Crystal  Symmetry  System  Functional  Result
Ti5VCo4  P4/mmm  -  DFT (r2SCAN)  hyperbolic window width ΔE 0.00 eV; C*ab 4; CIELAB L* 76; red–green coordinate a* 1; b* (yellowness/blueness) -3; lowest principal plasma energy 2.28 eV
double perovskite La2MgHfO6  -  holes in the valence band  r2SCAN + SOC  thermopower S with 1e+18 carriers/cm³ at room temperature 697 uV/K; thermopower S with 1e+19 carriers/cm³ at room temperature 499 uV/K; thermopower S with 1e+20 carriers/cm³ at room temperature 304 uV/K; thermopower S with 1e+21 carriers/cm³ at room temperature 136 uV/K